Computed values

DFT (r2SCAN) gives Nb2V4Co3C3 (space group C2/c, #15) a plasma frequency of 2.32 eV, a rms Fermi velocity of 2.03 ×10⁵ m/s, a resistivity times mean free path of 20.1 ×10⁻¹⁶ Ω m², a lowest plasma frequency of 2.00 eV, a highest plasma frequency of 2.62 eV and a resistivity times mean free path along best axis of 16.5 ×10⁻¹⁶ Ω m².

DFT (r2SCAN) gives Sc3Cu2Ga2 (space group Immm) a plasma frequency of 3.90 eV, a rms Fermi velocity of 4.31 ×10⁵ m/s, a resistivity times mean free path of 15.4 ×10⁻¹⁶ Ω m², a lowest plasma frequency of 2.19 eV, a highest plasma frequency of 5.66 eV and a resistivity times mean free path along best axis of 8.09 ×10⁻¹⁶ Ω m².

DFT (r2SCAN) predicts that Hf2CoIr (space group Fm-3m, #225) has a plasma frequency of 3.13 eV, a rms Fermi velocity of 4.65 ×10⁵ m/s and a resistivity times mean free path of 24.7 ×10⁻¹⁶ Ω m².

DFT (r2SCAN) predicts that Ti5IrZn4 (space group P4/mmm, #123) has a plasma frequency of 2.65 eV, a rms Fermi velocity of 2.73 ×10⁵ m/s, a resistivity times mean free path of 20.2 ×10⁻¹⁶ Ω m², a lowest plasma frequency of 1.29 eV, a highest plasma frequency of 3.12 eV and a resistivity times mean free path along best axis of 15.2 ×10⁻¹⁶ Ω m².

DFT (r2SCAN) predicts that Ba6RhPtAu (space group P-31c, #163) has a plasma frequency of 1.95 eV, a rms Fermi velocity of 3.29 ×10⁵ m/s, a resistivity times mean free path of 46.3 ×10⁻¹⁶ Ω m², a lowest plasma frequency of 1.76 eV, a highest plasma frequency of 2.04 eV and a resistivity times mean free path along best axis of 44.2 ×10⁻¹⁶ Ω m².

DFT (r2SCAN) predicts that Fe2Ni5Rh5 (space group C2/m, #12) has a plasma frequency of 4.11 eV, a rms Fermi velocity of 3.23 ×10⁵ m/s, a resistivity times mean free path of 11.5 ×10⁻¹⁶ Ω m², a lowest plasma frequency of 3.69 eV, a highest plasma frequency of 4.31 eV and a resistivity times mean free path along best axis of 10.1 ×10⁻¹⁶ Ω m².

DFT (r2SCAN) gives ordered BaSn0.5Ge0.5 (space group P2_1/m, #11) a plasma frequency of 1.74 eV, a rms Fermi velocity of 4.15 ×10⁵ m/s, a resistivity times mean free path of 76.0 ×10⁻¹⁶ Ω m², a lowest plasma frequency of 0.78 eV, a highest plasma frequency of 2.36 eV and a resistivity times mean free path along best axis of 45.2 ×10⁻¹⁶ Ω m².

DFT (r2SCAN) gives Y5Mg (space group P4/mmm, #123) a plasma frequency of 2.63 eV, a rms Fermi velocity of 2.88 ×10⁵ m/s, a resistivity times mean free path of 21.3 ×10⁻¹⁶ Ω m², a lowest plasma frequency of 1.09 eV, a highest plasma frequency of 3.13 eV and a resistivity times mean free path along best axis of 15.1 ×10⁻¹⁶ Ω m².